{"formula": "cubic Zr2Gd2O7", "sg": "Fd-3m", "xc": "r²SCAN", "field gradient Vzz (Gd) [×10²¹ V/m²]": -19.6, "field gradient's asymmetry (Gd)": 0.00, "quadrupole coupling size (Gd) [MHz]": 602, "highest NQR line (Gd) [MHz]": 301, "field gradient Vzz (Zr) [×10²¹ V/m²]": 15.6, "field gradient's asymmetry (Zr)": 0.00}
{"formula": "orthorhombic ordered Mg0.25Cd0.75Te", "sg": "Amm2", "xc": "r²SCAN+rVV10", "field gradient Vzz (Mg) [×10²¹ V/m²]": -0.062, "field gradient's asymmetry (Mg)": 0.40, "quadrupole coupling size (Mg) [MHz]": 0.299, "highest NQR line (Mg) [MHz]": 0.087}
{"formula": "rhombohedral CuPt6La2B", "sg": "R-3m", "xc": "r²SCAN", "field gradient Vzz (La) [×10²¹ V/m²]": 3.69, "field gradient's asymmetry (La)": 0.00, "quadrupole coupling size (La) [MHz]": 18.4, "highest NQR line (La) [MHz]": 3.94, "field gradient Vzz (Cu) [×10²¹ V/m²]": -6.48, "field gradient's asymmetry (Cu)": 0.00}
{"formula": "TiTaAlC", "sg": "P63mc", "xc": "r²SCAN", "field gradient Vzz (C) [×10²¹ V/m²]": 0.25, "field gradient's asymmetry (C)": 0.00}
{"formula": "Zr2Co3Ru", "sg": "P63/mmc", "xc": "r²SCAN", "field gradient Vzz (Zr) [×10²¹ V/m²]": -0.48, "field gradient's asymmetry (Zr)": 0.00, "quadrupole coupling size (Zr) [MHz]": 2.05, "highest NQR line (Zr) [MHz]": 0.615, "field gradient Vzz (Co) [×10²¹ V/m²]": 0.44, "field gradient's asymmetry (Co)": 0.87}
{"formula": "monoclinic CuRh3La6", "sg": "P2_1/m", "xc": "r²SCAN", "field gradient Vzz (Cu) [×10²¹ V/m²]": -1.98, "field gradient's asymmetry (Cu)": 0.50, "quadrupole coupling size (Cu) [MHz]": 10.5, "highest NQR line (Cu) [MHz]": 5.47}
{"formula": "orthorhombic AlV6Ti", "sg": "Amm2", "xc": "r²SCAN", "field gradient Vzz (Ti) [×10²¹ V/m²]": -1.53, "field gradient's asymmetry (Ti)": 0.34, "quadrupole coupling size (Ti) [MHz]": 9.12, "highest NQR line (Ti) [MHz]": 1.93, "field gradient Vzz (Al) [×10²¹ V/m²]": -0.74, "field gradient's asymmetry (Al)": 0.71}
{"formula": "monoclinic PaAg2Rb2Se4", "sg": "C2/m", "xc": "r²SCAN+rVV10", "field gradient Vzz (Rb) [×10²¹ V/m²]": -2.10, "field gradient's asymmetry (Rb)": 0.09, "quadrupole coupling size (Rb) [MHz]": 6.78, "highest NQR line (Rb) [MHz]": 3.39, "field gradient Vzz (Ag) [×10²¹ V/m²]": -1.33, "field gradient's asymmetry (Ag)": 0.44}